Simulation summary

## cesium gold sulfide Cs3AuS (space group Pnma, #62)
r2SCAN+rVV10 results
theoretical least direct gap with spin-orbit coupling: 1.70 eV

## Cs2CaI3Br (space group Immm, #71)
r2SCAN+rVV10 results
theoretical least direct gap with spin-orbit coupling: 4.28 eV

## Sr2H2IBr (space group P4mm, #99)
r2SCAN+rVV10 results
theoretical least direct gap with spin-orbit coupling: 3.86 eV

## thallium bismuth fluoride Tl3BiF6 (space group C2/m, #12)
r2SCAN results
theoretical least direct gap with spin-orbit coupling: 3.37 eV

## half-Heusler NbFeSb
r2SCAN results
theoretical least direct gap with spin-orbit coupling: 1.39 eV

## sodium lithium lead bromide NaLiPbBr4 (space group Imma, #74)
r2SCAN+rVV10 results
theoretical least direct gap with spin-orbit coupling: 3.25 eV

## ordered Mg0.5Zn0.5Te (space group I-42d, #122)
r2SCAN+rVV10 results
theoretical least direct gap with spin-orbit coupling: 2.18 eV